Simulation summary

At the r2SCAN+rVV10 level, rhombohedral Sb2Te3 shows a mean linear thermal expansivity at 1000 K of 15.2 ×10⁻⁶ K⁻¹.
At the r²SCAN level, InGa7As8 [F-43m] shows a mean linear thermal expansivity at 100 K of 3.1 ×10⁻⁶ K⁻¹, a mean linear thermal expansivity at 200 K of 5.8 ×10⁻⁶ K⁻¹, a mean linear thermal expansivity at room temperature of 6.6 ×10⁻⁶ K⁻¹, a mean linear thermal expansivity at 400 K of 6.9 ×10⁻⁶ K⁻¹, a mean linear thermal expansivity at 500 K of 7.0 ×10⁻⁶ K⁻¹ and a mean linear thermal expansivity at 700 K of 7.1 ×10⁻⁶ K⁻¹.
At the r²SCAN level, Sn3Ge [P-4m2] shows a mean linear thermal expansivity at 1000 K of 7.3 ×10⁻⁶ K⁻¹ and a mean linear thermal expansivity at 1300 K of 7.4 ×10⁻⁶ K⁻¹.
At the r²SCAN level, monoclinic Ga2Se3 shows a mean linear thermal expansivity at 1000 K of 10.6 ×10⁻⁶ K⁻¹ and a mean linear thermal expansivity at 1300 K of 10.6 ×10⁻⁶ K⁻¹.
At the r²SCAN level, Gd2Ru2O7 [Fd-3m] shows a mean linear thermal expansivity at 100 K of 3.6 ×10⁻⁶ K⁻¹, a mean linear thermal expansivity at 200 K of 6.2 ×10⁻⁶ K⁻¹, a mean linear thermal expansivity at room temperature of 7.6 ×10⁻⁶ K⁻¹, a mean linear thermal expansivity at 400 K of 8.3 ×10⁻⁶ K⁻¹, a mean linear thermal expansivity at 500 K of 8.6 ×10⁻⁶ K⁻¹ and a mean linear thermal expansivity at 700 K of 9.0 ×10⁻⁶ K⁻¹.
At the r2SCAN+rVV10 level, chalcopyrite AgAlTe2 shows a mean linear thermal expansivity at 1000 K of 7.3 ×10⁻⁶ K⁻¹ and a mean linear thermal expansivity at 1300 K of 7.3 ×10⁻⁶ K⁻¹.